La2TeO6 (space group P212121)
functional: r2SCAN
vibrational entropy (50 K): 15.3 J/(mol K)
vibrational entropy (100 K): 54.0 J/(mol K)
vibrational entropy (200 K): 130.5 J/(mol K)
vibrational entropy (298 K): 194.4 J/(mol K)
vibrational entropy (600 K): 331.2 J/(mol K)
vibrational entropy (1000 K): 441.0 J/(mol K)

La₃Ti₂N₆, thin film exposing the (101) face, about 8 Å thick, orientation given in the ordered crystal's axes, with chromium in place of the outermost titanium
functional: PBEsol+DMFT
electronic heat capacity coefficient γ: 40.54 mJ/(mol K²)

CoNi₈ (space group I4/mmm, no. 139)
functional: r2SCAN
isochoric heat capacity (50 K): 27.9 J/(mol K)
isochoric heat capacity (100 K): 109.8 J/(mol K)
isochoric heat capacity (200 K): 183.6 J/(mol K)
isochoric heat capacity (298 K): 204.3 J/(mol K)
isochoric heat capacity (600 K): 219.6 J/(mol K)
isochoric heat capacity (1000 K): 222.3 J/(mol K)

OsRuSe4 (space group P21/c)
functional: PBEsol
mean linear thermal expansion coefficient at 300 K: 6.563 10⁻⁶/K
mean Grüneisen parameter at 300 K: 1.537
heat capacity at constant pressure at 300 K: 138.96 J/(mol K)
entropy at 298.15 K: 165.30 J/(mol K)

Sr2Au5Sn2 (space group C2/m)
functional: r2SCAN
energy above hull: 111 meV/atom
cohesive energy: 3.53 eV/atom
states at Fermi level: 0.39 per eV per atom
unenhanced Sommerfeld coefficient: 8.37 mJ/(mol K²)
density: 10.15 g/cm³
formation energy with spin-orbit coupling: -0.502 eV/atom

Co₃Sn₄ (space group R3̄m, no. 166), in the Rh₃Sn₄ lattice
functional: PBEsol+DMFT
electronic heat capacity coefficient γ: 40.845 mJ/(mol K²)

NiAg₂CuO₄ (space group P2/m, no. 10), +1% biaxial strain in (001), no Poisson relaxation
functional: PBEsol+DMFT
electronic heat capacity coefficient γ: 15.976 mJ/(mol K²)

Ti₂NiZn₂ (space group P4/nmm, no. 129)
functional: r2SCAN
energy above hull: 74 meV/atom
cohesive energy: 3.66 eV/atom
states at Fermi level: 0.54 per eV per atom
unenhanced Sommerfeld coefficient: 6.40 mJ/(mol K²)
density: 6.67 g/cm³

CoCu₃ (space group P6̄m2, no. 187), (112̄0)-oriented surface, 3.7 Å slab
functional: PBEsol+DMFT
electronic heat capacity coefficient γ: 83.08 mJ/(mol K²)

Sr₄Zn₃Si₅ (space group P6̄m2, no. 187)
functional: r2SCAN
energy above hull: 39 meV/atom
cohesive energy: 3.39 eV/atom
states at Fermi level: 0.30 per eV per atom
unenhanced Sommerfeld coefficient: 8.4 mJ/(mol K²)
density: 4.02 g/cm³

Ti₁₀Ge₆C (space group P3̄1m, no. 162)
functional: r2SCAN
energy above hull: 0.0 meV/atom
cohesive energy: 5.40 eV/atom
states at Fermi level: 0.51 per eV per atom
unenhanced Sommerfeld coefficient: 20.6 mJ/(mol K²)
density: 6.00 g/cm³

Mn4Ta2O9 (space group P-3c1)
functional: r²SCAN+U
vibrational entropy (50 K): 21 J/(mol K)
vibrational entropy (100 K): 80 J/(mol K)
vibrational entropy (200 K): 207 J/(mol K)
vibrational entropy (298 K): 315 J/(mol K)
vibrational entropy (600 K): 544 J/(mol K)
vibrational entropy (1000 K): 728 J/(mol K)

La2Ru2Ir3B4 (space group Fmmm)
functional: r2SCAN
energy above hull: 0.0 meV/atom
cohesive energy: 6.78 eV/atom
states at Fermi level: 0.56 per eV per atom
unenhanced Sommerfeld coefficient: 14.4 mJ/(mol K²)
density: 11.52 g/cm³
formation energy with spin-orbit coupling: -0.720 eV/atom

alpha-Al
functional: r2SCAN
energy above hull: 0.0 meV/atom
cohesive energy: 3.59 eV/atom
states at Fermi level: 0.37 per eV per atom
unenhanced Sommerfeld coefficient: 0.88 mJ/(mol K²)
density: 2.82 g/cm³
lab value: cohesive energy 3.39 eV per atom (sublimation energy), Sommerfeld coefficient 1.35 mJ/(mol K²) (face-centered cubic), density 2.702 g/cm³ (fcc, 293 K)

Pd₅In₃ with bismuth occupying 6 out of 12 indium sites
functional: r2SCAN
remark: it fails the test of stability
volume change on forming from the elements: -13.8 %
heat of formation: -0.389 eV/atom
energy above competing phases: 0.069 eV/atom

Sr₂NiPd₄Sb₃ (space group P4̄m2, no. 115)
functional: r2SCAN
energy above hull: 75 meV/atom
cohesive energy: 3.92 eV/atom
states at Fermi level: 0.51 per eV per atom
unenhanced Sommerfeld coefficient: 12.0 mJ/(mol K²)
density: 7.72 g/cm³
formation energy with spin-orbit coupling: -0.686 eV/atom

NiAl4 (space group C2/c)
functional: r2SCAN
energy above hull: 94 meV/atom
cohesive energy: 4.04 eV/atom
states at Fermi level: 0.32 per eV per atom
unenhanced Sommerfeld coefficient: 3.80 mJ/(mol K²)
density: 3.72 g/cm³

ZrMnB₄ (space group Pbam, no. 55)
functional: r2SCAN
energy above hull: 0.0 meV/atom
cohesive energy: 6.32 eV/atom
states at Fermi level: 0.25 per eV per atom
unenhanced Sommerfeld coefficient: 3.54 mJ/(mol K²)
density: 5.86 g/cm³

TiWGe (space group P6̄2m, no. 189)
functional: PBEsol+DMFT
electronic heat capacity coefficient γ: 6.279 mJ/(mol K²)

Ag4AsSe3 (space group Cc)
functional: r2SCAN
energy above hull: 90 meV/atom
cohesive energy: 2.79 eV/atom
states at Fermi level: 0.18 per eV per atom
unenhanced Sommerfeld coefficient: 3.36 mJ/(mol K²)
density: 6.54 g/cm³

Mo2RuAl4B2 (space group Pmmn)
functional: a learned potential, harmonic, at constant volume, without any electrons' part, on a structure that the potential relaxed and DFT didn't
harmonic heat capacity at 298 K by a learned potential: 178.2 J/(mol K)

amorphous Fe62B26Si12
functional: r2SCAN
remark: a learned potential made the glass
vibrational entropy at 300 K: 2.73 k_B per atom
zero-point energy: 55.7 meV/atom

MgSb2O6 (space group P42/mnm)
functional: r2SCAN
isochoric heat capacity (50 K): 13.5 J/(mol K)
isochoric heat capacity (100 K): 51.3 J/(mol K)
isochoric heat capacity (200 K): 118.8 J/(mol K)
isochoric heat capacity (298 K): 159.3 J/(mol K)
isochoric heat capacity (600 K): 203.4 J/(mol K)
isochoric heat capacity (1000 K): 216.9 J/(mol K)

MnP₂O₈ (space group C2/c, no. 15)
functional: r²SCAN+U
vibrational entropy (50 K): 8 J/(mol K)
vibrational entropy (100 K): 32 J/(mol K)
vibrational entropy (200 K): 95 J/(mol K)
vibrational entropy (298 K): 153 J/(mol K)
vibrational entropy (600 K): 296 J/(mol K)
vibrational entropy (1000 K): 422 J/(mol K)

Ti₃AlN₄ (space group Pm3̄m, no. 221)
functional: PET-OMAD-S (machine-learned potential)
mean linear thermal expansion coefficient at 300 K: 2.825 10⁻⁶/K
mean Grüneisen parameter at 300 K: 0.738
heat capacity at constant pressure at 300 K: 143.92 J/(mol K)
entropy at 298.15 K: 112.64 J/(mol K)

CuCoAlSe₄ (space group P4₁22, no. 91)
functional: r2SCAN
energy above hull: 36 meV/atom
cohesive energy: 3.73 eV/atom
states at Fermi level: 0.56 per eV per atom
unenhanced Sommerfeld coefficient: 9.17 mJ/(mol K²)
density: 5.81 g/cm³

WCoNi₆ (space group Fmmm, no. 69)
functional: r2SCAN
energy above hull: 79 meV/atom
cohesive energy: 5.04 eV/atom
states at Fermi level: 0.75 per eV per atom
unenhanced Sommerfeld coefficient: 14.16 mJ/(mol K²)
density: 11.12 g/cm³
formation energy with spin-orbit coupling: 0.037 eV/atom

BaPdBi₂ (space group Cmcm, no. 63)
functional: r²SCAN+rVV10
energy above hull: 0.0 meV/atom
cohesive energy: 3.70 eV/atom
states at Fermi level: 0.32 per eV per atom
unenhanced Sommerfeld coefficient: 3.04 mJ/(mol K²)
density: 9.00 g/cm³
formation energy with spin-orbit coupling: -0.745 eV/atom

CaLaPt₂In₄ (space group Amm2, no. 38)
functional: r2SCAN
energy above hull: 1 meV/atom
cohesive energy: 4.23 eV/atom
states at Fermi level: 0.49 per eV per atom
unenhanced Sommerfeld coefficient: 9.28 mJ/(mol K²)
density: 9.17 g/cm³
formation energy with spin-orbit coupling: -0.852 eV/atom

Sc₂Co₃Ir (space group R3̄m, no. 166)
functional: PBEsol+DMFT
electronic heat capacity coefficient γ: 17.730 mJ/(mol K²)

C₂₀H₂₀MnN₂O₈ (space group P1̄, no. 2)
functional: r²SCAN+rVV10
vibrational entropy (50 K): 56 J/(mol K)
vibrational entropy (100 K): 163 J/(mol K)
vibrational entropy (200 K): 347 J/(mol K)
vibrational entropy (298 K): 510 J/(mol K)
vibrational entropy (600 K): 959 J/(mol K)
vibrational entropy (1000 K): 1423 J/(mol K)

Heusler NbCo2Al (space group Fm-3m), -1.5% uniaxial strain along [001], other dimensions held
functional: PBEsol+DMFT
electronic heat capacity coefficient γ: 24.960 mJ/(mol K²)